Calculated properties

## tetragonal Sn2V5Nb [P-4m2]
r2SCAN with spin–orbit coupling results
magnetic anisotropy constant: 0.11 MJ/m³
magnetic anisotropy energy: 0.018 meV per magnetic atom

## trigonal MnSrSeO6 [P312], at 300 kelvin
r2SCAN+U results
frequency below which heat is carried (50%): 88 cm-1
frequency below which heat is carried (90%): 307 cm-1

## Pd8In2Se [Immm]
DFT (r2SCAN) results
electrons per atom (filled shells, Se 4p): 4.2
band centre from the Fermi level (filled shells, Se 4p): -5.52 eV

## rhombohedral FeCoLa2O6(10-11) surface [R-3], outermost layer half a layer of LaO, subsurface O and Fe, from the bulk band edges
r2SCAN+U results
surface ionization energy: 5.08 eV

## Y4CSe [C2/c]
DFT (r2SCAN) results
resistivity times mean free path along worst axis: 137 ×10⁻¹⁶ Ω m²

## orthorhombic PtZr3N [Cmcm]
DFT (r2SCAN) results
states at the Fermi level per eV per atom of its element (Zr 4d): 0.61
states at the Fermi level per eV per atom of its element (Pt 5d): 0.24
states at the Fermi level per eV per atom of its element (N 2p): 0.061

## Lu0.5Sc1.5Si2O7 [C2/m], random alloy
hybrid DFT (HSE06) results
theoretical band gap with spin-orbit coupling: 6.37 eV
theoretical least direct gap: 6.64 eV
theoretical gap bowing: 1.18 eV
bowing with spin-orbit coupling: 1.44 eV

## Hf3ZrO8 [I-42m]
DFT (r2SCAN) results
band edge's slope at 300 K (conduction edge at a fixed lattice): -0.12 meV/K
band edge's zero point shift (conduction edge at a fixed lattice): -194 meV
band edge's shift at 300 K (conduction edge at a fixed lattice): -205 meV